Computed values

According to r2SCAN+U, the cobalt metaborate (1 0 0) surface (space group No. 15) (B termination above 2 O) has an outward relaxation of surface B atoms relative to the slab center of -0.28 Å.
At the r2SCAN level, CrRu₂Zn (space group No. 123) shows a Weiss temperature of 487 K.
According to r2SCAN+rVV10, C6H10BF4N3O2 (space group P21) has a H–N nearest-neighbor distance of 1.02 Å, a C–H nearest-neighbor distance of 1.07 Å, a C–O nearest-neighbor distance of 1.26 Å, a C–C nearest-neighbor distance of 1.36 Å and a B–F nearest-neighbor distance of 1.39 Å.
At the HSE06 level, MnRuGe (space group P63/mmc) (remark: doubtful: it includes the strain energy of another functional's geometry) shows a heat of formation of -0.23 eV/atom.
At the r2SCAN level, Lu₅Ge₃C (space group No. 193) shows a heat of formation of -0.84 eV/atom.
In the lab, Ti2AlN (MAX 211) shows a bulk modulus of 169 GPa (anvil cell compression). At the r2SCAN level, Ti₂AlN (space group No. 129) shows a K_0 of 162 GPa.
When FeSi2 (Cmce) is measured, the thermal conductivity is 12 W/(m K) (thermoelectric material) and the thermal conductivity is 12 W/(m K) (ceramic, 293 K). According to r2SCAN, β-iron disilicide (at 300 K) has a κ_L along a of 27 W/(m·K), a lattice thermal conductivity along the b axis of 27 W/(m·K) and a κ_L,c of 27 W/(m·K).
According to r2SCAN+rVV10, Ba₂Te₂S₅ (space group No. 2) (remark: has imaginary modes; without LO-TO splitting) has an ω_max(Γ) of 342 1/cm.